Computed values

Formula & Symmetry & Theory & Result \\
\hline
Cs$_{3}$Au$_{2}$F & Cmcm, No. 63 & r2SCAN meta-GGA & cell volume (24 atoms) 955.9 Å³ \\
orthorhombic CsPbBr3 & Pnma & SevenNet-0 (machine-learned potential) & cell volume 815.4 Å³; number of formula units Z 4; volume per atom 40.77 Å³ \\